First-principles data

Q: What does r2SCAN+rVV10 give for AgAlI4 (Cmcm)?
A: The frequency of the lowest-lying optical mode is -8 cm-1 and the max. Gamma-point phonon frequency (incl. LO/TO splitting) is 364 cm-1.

Task: estimate the r2SCAN+rVV10 result for ThOSe (P4/nmm).
Answer: frequency of the lowest-lying optical mode 91 cm-1, max. Gamma-point phonon frequency (incl. LO/TO splitting) 565 cm-1 and total width Δω of the hyperbolic spectral ranges 286 cm-1

Q: What does r2SCAN+rVV10 give for Ca2LuAgSe4 (Cmmm)?
A: The frequency of the lowest-lying optical mode is 26 cm-1, the max. Gamma-point phonon frequency (incl. LO/TO splitting) is 260 cm-1 and the frequency ω for in-phase motion of silver and its periodic copies is 39 cm-1.

Q: What does r2SCAN+rVV10 give for monoclinic tungsten dibromide dioxide (Cc, monoclinic)?
A: The frequency of the lowest-lying optical mode is 50 cm-1 and the max. Gamma-point phonon frequency (incl. LO/TO splitting) is 962 cm-1.

Q: What does r2SCAN+D4 give for monoclinic mercuric molybdate (C2/c, monoclinic)?
A: The frequency of the lowest-lying optical mode is 66 cm-1, the max. Gamma-point phonon frequency (incl. LO/TO splitting) is 961 cm-1 and the total width Δω of the hyperbolic spectral ranges is 441 cm-1.

Q: What does r2SCAN+rVV10 give for orthorhombic KBSe$_2$ (Fddd, orthorhombic)?
A: The frequency of the lowest-lying optical mode is 28 cm-1, the max. Gamma-point phonon frequency (incl. LO/TO splitting) is 701 cm-1 and the frequency ω for in-phase motion of potassium and its periodic copies is 95 cm-1.

Q: What does r2SCAN+rVV10 give for cubic CaPb$_3$Br$_8$ (P-43m, cubic)?
A: The frequency of the lowest-lying optical mode is 15 cm-1 and the maximum phonon frequency ω$_{max}$ is 193 cm-1.

Task: estimate the r2SCAN+rVV10 result for BaHgO2 (Pnnm).
Answer: frequency of the lowest-lying optical mode -21 cm-1 and max. Gamma-point phonon frequency (incl. LO/TO splitting) 648 cm-1

Q: What does r2SCAN+D4 give for rhombohedral perovskite mercury titanate (R3c, rhombohedral)?
A: The frequency of the lowest-lying optical mode is 67 cm-1, the max. Gamma-point phonon frequency (incl. LO/TO splitting) is 774 cm-1, the total width Δω of the hyperbolic spectral ranges is 143 cm-1 and the lowest polar transverse optical phonon frequency ω$_{TO}$ is 88 cm-1.

Task: estimate the r2SCAN+rVV10 result for monoclinic La$_2$O$_2$(C$_4$O$_4$) (C2/m, monoclinic).
Answer: frequency of the lowest-lying optical mode 64 cm-1, max. Gamma-point phonon frequency (incl. LO/TO splitting) 1832 cm-1, total width Δω of the hyperbolic spectral ranges 503 cm-1 and lowest polar transverse optical phonon frequency ω$_{TO}$ 94 cm-1

Q: What does r2SCAN+D4 give for alpha-hafnium chloronitride?
A: The frequency of the lowest-lying optical mode is 88 cm-1, the max. Gamma-point phonon frequency (incl. LO/TO splitting) is 716 cm-1 and the total width Δω of the hyperbolic spectral ranges is 360 cm-1.

Task: estimate the r2SCAN+rVV10 result for hexagonal cesium lead tribromide (P6$_3$/mmc, hexagonal).
Answer: frequency of the lowest-lying optical mode 8 cm-1 and maximum phonon frequency ω$_{max}$ 154 cm-1

Q: What does r2SCAN+rVV10 give for rhombohedral BiGeSbSe$_4$ (R3m, rhombohedral)?
A: The frequency of the lowest-lying optical mode is -5 cm-1 and the max. Gamma-point phonon frequency (incl. LO/TO splitting) is 204 cm-1.